First-principles data

We ran PBEsol on HSE06 bands + SOC on ZnTe [F-43m] and found that its electron mobility at 300 K (mean over directions) is 1419 cm²/(V s) and its hole mobility at 300 K (mean over directions) is 167.6 cm²/(V s). As measured, it has an electron mobility of 340 cm²/(V s) (zincblende, 300 K) and a hole mobility of 0.01 m²/(V s) (300 K, p-type).
When TaRhCo2 [P4/mmm] is calculated with DFT (LDA), the density of states within about 0.2 eV of the Fermi level is 0.841 states/eV per atom and the mean Fermi velocity is 3.195 10⁵ m/s.
We ran PET-OMAD-S (machine-learned potential) on Ru$_4$AlSi$_3$ [Im$\bar{3}$m] and found that its elastic Debye temperature is 520.8 K.
We ran rev-vdW-DF2 on TaNbSi4 [P4/mmm] and found that its lowest optical phonon at the zone centre (negative if imaginary) is 151.5 cm⁻¹.
We ran DFT-r2SCAN on Ir$_2$Cu [P$\bar{6}$m2] and found that its density is 18.33 g/cm³, its energy above competing phases is 92 meV/atom, its cohesive energy is 5.96 eV/atom and its states at Fermi level is 0.73 per eV per atom.
When a two-dimensional structure of Sb$_2$Te$_3$ [Pnma] (1 layer) is calculated with PET-OMat-S+D3(BJ) (machine-learned potential), the cleavage energy is 0.43 J/m².
We ran DFT-PBEsol on NaNCO [R3m] (-1.5% biaxial strain in the (0001) plane) and found that its lowest optical phonon at the zone centre (negative if imaginary) is 120.7 cm⁻¹.
When CH3|Si6|CN at −1% strain with 20×10¹² electrons per cm² is calculated with LDA (rigid bands), the Stark shift of the gap is -84 meV, the gate voltage is 2.98 V and the capacitance-equivalent thickness is 1.79 nm.
We ran PBE+D3(BJ) on a two-dimensional structure of Ta$_2$SnSe$_6$ [C2/m] (2 layers) and found that its cleavage energy is 0.53 J/m².
We ran DFT-r2SCAN on LiSiSb [F$\bar{4}$3m] and found that its width of the clear window above the lowest plasmon is 0.00 eV, its width of the hyperbolic range of photon energy is 0.00 eV, its chroma C* is 1, its lightness L* is 95, its redness a* is 0.00 and its yellowness b* is 1.
We ran PET-OMat-S (machine-learned potential) on AlNbC$_2$ [R$\bar{3}$m] and found that its bulk modulus is 235 GPa.
When Ca$_2$BC$_2$ [I4/mmm] is calculated with DFT-r2SCAN, the largest atomic moment is 0.03 μB, the magnetisation is 0.03 T and the size of the spin polarisation at Fermi level is 26 %.
When a slab model of the (001) surface of Al$_2$Si$_2$O$_7$ (about 9 Å thick (on the ordered crystal's own axes), with Ga for the outermost Al) is calculated with DFT-HSE06, the calculated smallest direct gap is 5.768 eV.
When SnSi2Ge3 [Imm2] is calculated with SevenNet-0 (machine-learned potential), the shear modulus (Hill average) is 18.78 GPa, the Young's modulus (Hill average) is 50.69 GPa, the Poisson's ratio (Hill average) is 0.350, the Vickers hardness (empirical estimate) is 2.836 GPa, the longitudinal speed of sound in a polycrystal is 4.242 km/s and the transverse speed of sound in a polycrystal is 2.039 km/s.
We ran DFT-PBEsol on C14 Laves phase ThTc$_2$ and found that its density is 12.63 g/cm³ and its states at Fermi level is 0.81 per eV per atom.
We ran r²SCAN+rVV10 on the (01$\bar{1}$1) facet of HfCu$_2$As$_2$ [P$\bar{3}$m1] and found that its work function is 4.36 eV.